First-principles data

At the DFT-HSE06 level, interstitial magnesium in high-pressure clinoenstatite (magnesium metasilicate) (remark: further charges may be stable) shows a transition level above valence band (+2/0) of 4.28 eV and a transition level below conduction band (+2/0) of 2.36 eV. According to DD-RSH-CAM, an aluminum antisite on the germanium site in AgAlGe₂O₆ (C2/c) (remark: further charges may be stable) has a transition level above valence band (0/-1) of 1.72 eV and a transition level below conduction band (0/-1) of 3.81 eV. According to r2SCAN+rVV10 with HSE06 band edges, hydrogen at an interstitial site in BaGe₂As₂ (P4₂mc) has a transition level above valence band (+1/-1) of 0.41 eV and a transition level below conduction band (+1/-1) of 0.28 eV. According to PBE0, the complex formed by a sulfur-for-oxygen substitution and interstitial oxygen in monoclinic hafnium dioxide (remark: S_O–O_i(0) has rearranged away from the named sites) has a transition level above valence band (0/-2) of 3.57 eV. At the r2SCAN with HSE06 band edges level, O vacancy in BiTa7O19 (P-6c2) (site 4h at 1/3 2/3 0.17) (remark: further charges may be stable) shows a transition level above valence band (+2/+1) of 3.13 eV, a transition level below conduction band (+2/+1) of 1.29 eV, a transition level above valence band (+1/0) of 3.22 eV and a transition level below conduction band (+1/0) of 1.20 eV. At the DFT-HSE06 level, Mg on Ga's site in GaVO4 (C2/m) (remark: further charges may be stable) shows a transition level above valence band (+1/-1) of 0.82 eV and a transition level below conduction band (+1/-1) of 2.89 eV. According to DFT-HSE06, a selenium antisite on the zinc site in Zn₂SnSe₄ (I4̄) (Wyckoff position 2c at (0, 0.5, 0.25)) has a transition level above valence band (+2/+1) of 0.21 eV, a transition level below conduction band (+2/+1) of 1.56 eV, a transition level above valence band (+1/0) of 0.57 eV, a transition level below conduction band (+1/0) of 1.20 eV, a transition level above valence band (0/-1) of 1.56 eV and a transition level below conduction band (0/-1) of 0.21 eV. According to r2SCAN with HSE06 band edges, Zr on La's site in H-type La2Si2O7 (P-1) (site 2i at 0.24 0.72 0.35) (remark: further charges may be stable) has a transition level above valence band (+1/0) of 4.85 eV, a transition level below conduction band (+1/0) of 1.99 eV, a transition level above valence band (0/-2) of 5.84 eV and a transition level below conduction band (0/-2) of 1.00 eV. At the r2SCAN+rVV10 with HSE06 band edges level, a magnesium-for-aluminum substitution in In₃AlSb₄ (I4̄2m) shows a transition level above valence band (0/-1) of 0.02 eV and a transition level below conduction band (0/-1) of 0.81 eV. According to r2SCAN with HSE06 band edges, a fluorine antisite on the oxygen site in Ba₂ScO₃F (I4mm) (crystallographic site 2a located at 0, 0, 0.48) has a transition level above valence band (+1/-1) of 4.60 eV and a transition level below conduction band (+1/-1) of 0.44 eV. According to DFT-HSE06, interstitial lanthanum in La₃GaO₆ (Cmc2₁) has a transition level above valence band (+3/+1) of 3.05 eV and a transition level below conduction band (+3/+1) of 2.43 eV. At the r2SCAN+rVV10 with HSE06 band edges level, a vacant phosphorus site in Sb₄(P₂Se₆)₃ (P2₁/c) (atomic position 4e: 0.25, 0.65, 0.69) shows a transition level above valence band (+1/-1) of 1.08 eV and a transition level below conduction band (+1/-1) of 0.99 eV. According to DFT-HSE06, interstitial barium in fluorite-type barium fluoride (remark: further charges may be stable) has a transition level above valence band (+2/+1) of 7.18 eV, a transition level below conduction band (+2/+1) of 1.59 eV, a transition level above valence band (+1/0) of 7.68 eV and a transition level below conduction band (+1/0) of 1.09 eV. At the r2SCAN with HSE06 band edges level, a nitrogen-for-oxygen substitution in PdSeO₄ (palladium selenate) (C2/c) (8f site at (0.02, 0.23, 0.08)) shows a transition level above valence band (+1/0) of 0.97 eV, a transition level below conduction band (+1/0) of 2.33 eV, a transition level above valence band (0/-1) of 2.37 eV and a transition level below conduction band (0/-1) of 0.93 eV. At the r2SCAN with HSE06 band edges level, Zr on La's site in LaInS3 (Pnma) (remark: further charges may be stable) shows a transition level above valence band (+1/-1) of 1.57 eV and a transition level below conduction band (+1/-1) of 0.22 eV. At the DFT-HSE06 level, a vacant strontium site in SrZr₄(AsO₄)₆ (R3̄) shows a transition level above valence band (+2/+1) of 0.27 eV and a transition level below conduction band (+2/+1) of 6.13 eV.